| compound | space group | case | method | remark | result |
|---|---|---|---|---|---|
| RhBiS2 | P3m1 | - | r²SCAN+rVV10 | - | Fermi-level DOS including spin-orbit effects 0.18 per eV per atom |
| SnNpNa2S4 | P2/m | - | HSE06 | - | theoretical band-gap energy 1.1 eV |
| ordered Zr0.25Ti0.75N | Cmmm | - | r2SCAN | - | plasma frequency ω_p 7.09 eV; rms band velocity at the Fermi level 6.93 ×10⁵ m/s; resistivity–mean free path product (ρλ) 6.99 ×10⁻¹⁶ Ω m²; ħω_p,min 7.01 eV; maximum plasma frequency 7.14 eV; resistivity–mean free path product along the best axis 6.89 ×10⁻¹⁶ Ω m² |
| Ba2PbO4(001) covered by SrO2(001) | - | - | r²SCAN+rVV10 | - | ideal work of separation 0.58 J/m^2; closest atomic contact across the interface 2.49 Å; interfacial dipole 0.55 eV |
| wurtzite AlN | P63mc | S on N's site next to interstitial N | HSE06 | - | total magnetization for charge state q = +1 1 Bohr magnetons; total magnetization for charge state q = 0 0 Bohr magnetons |
| Ag2CaGeS4 | I222 | +1.5% strain applied along the [100] axis | HSE06 | - | theoretical band-gap energy 1.2 eV |
| CdCu2GeSe2S2 | C2 | - | r²SCAN + SOC | The undoped crystal's own electrons and holes change the coefficient by 10 μV/K or more up to 10¹⁸ per cm³ at 600 K and up to 10¹⁹ at 900 K, and the second set's often at heavier doping and lower temperature too. Those values, of which some even have their sign reversed, hang on the gap, and on giving electrons and holes the same relaxation time. r2SCAN usually makes a gap too narrow. HSE06 gives these bands a gap of 1.18 eV | intrinsic carrier density at 300 K 1.1e+15 per cm³; intrinsic carrier density at 600 K 2.9e+17 per cm³; intrinsic carrier density at 900 K 2.6e+18 per cm³ |
| Sn2InZnSr2 | P63/mmc | - | r2SCAN | - | magnetization M 0.0 μB per atom |